First-principles data

According to DFT (PBEsol), SnPbSeTe (P2_1/m, #11) has a volume of the conventional unit cell (16 atoms) of 474.5 Å³.
According to MACE-MPA-0 (machine-learned potential), Zn5S2SeTe2 (I-4m2, #119) has a cell volume of 491.7 Å³ and a number of formula units Z of 2.
At the PET-OMAD-S (machine-learned potential) level, Y2TiAlC (P4/mmm, #123) shows a volume of the conventional unit cell of 98.45 Å³, a number of formula units Z of 1 and a volume per atom of 19.69 Å³.
According to GFN1-xTB (tight binding), GeSi2 (Cm, #8) has a unit cell volume of 546.4 Å³ and a number of atoms in the cell of 24.
According to r2SCAN meta-GGA, AgGaO2 (I-42d, #122) has a volume of the unit cell (Z = 4) of 216.3 Å³.
At the r2SCAN meta-GGA level, Co2ZnSi (P4/mmm, #123) shows a volume of the conventional unit cell of 43.23 Å³ and a number of atoms in the cell of 4.
At the r2SCAN meta-GGA level, La5B2N6 (C2/m, #12) shows a volume of the unit cell of 404.8 Å³ and a number of formula units Z of 2.
At the DFT (PBEsol) level, Co4Ni5Pt (Amm2, #38) (remark: doubtful: it relaxed to a cell whose proportions differ from the given one's by over 8%) shows a unit-cell volume of 218.6 Å³ and a number of atoms in the cell of 20.
According to DFT (PBEsol), Ir4AlGa3 (Im-3m, #229) has a cell volume (16 atoms) of 219.0 Å³.
At the r2SCAN meta-GGA level, KLiSn4Cl10 (I422) shows a unit cell volume of 862.1 Å³ and a number of atoms in the cell of 32.
According to r2SCAN meta-GGA, CsNa2F3 (Immm) has a unit cell volume of 207.3 Å³, a number of atoms in the cell of 12 and a volume per atom of 17.27 Å³.
According to WC, zinc-blende GaN (F-43m, #216) has a conventional cell volume (Z = 4) of 92.19 Å³.
According to BLYP, Fe2GeO4 (Fd-3m) has a unit cell volume of 623.3 Å³, a number of formula units Z of 8 and a volume per atom of 11.13 Å³.
According to PET-MAD-S 1.6+D3(BJ) (machine-learned potential), ZnTe (R-3m) has a conventional cell volume (hexagonal axes, Z = 6) of 328.6 Å³ and a volume per atom of 27.38 Å³.
At the r2SCAN meta-GGA level, Cr2Cd2C (P-3m1, #164) shows a cell volume V of 73.90 Å³ and a number of atoms in the cell of 5.
At the SevenNet-0 (machine-learned potential) level, Nd2CuO4 (I4/mmm) shows a unit cell volume of 183.4 Å³, a number of formula units Z of 2 and a volume per atom of 13.10 Å³.
According to r2SCAN meta-GGA, SrReO3 (Pm-3m) has a unit cell volume of 62.95 Å³, a number of formula units Z of 1 and a volume per atom of 12.59 Å³.
According to DFT (PBE), Mg4ZnO5 (R-3m, #166) has a unit cell volume (hexagonal axes) of 291.9 Å³ and a number of formula units Z of 3.
According to AM05, Ba2Zn3Si (P-6m2, #187) has a cell volume of 160.0 Å³, a number of formula units Z of 1 and a volume per atom of 26.67 Å³.
At the DFT (PBEsol) level, LaPdGa2Ge (Imm2) shows a unit cell volume (Z = 2) of 190.5 Å³ and a volume per atom of 19.05 Å³.
At the r2SCAN meta-GGA level, LiO8 (F222) shows a unit-cell volume (36 atoms) of 363.1 Å³.
At the DFT (PBEsol) level, Li4SnS4 (I-42m, #121) shows a volume of the unit cell (Z = 2) of 378.1 Å³.
According to HSE06 hybrid DFT, TlI-type SnS has a volume of the conventional unit cell (8 atoms) of 195.7 Å³.
At the BEEF-vdW level, ZnCu7 (Fm-3m, #225) shows a cell volume (Z = 4) of 401.8 Å³.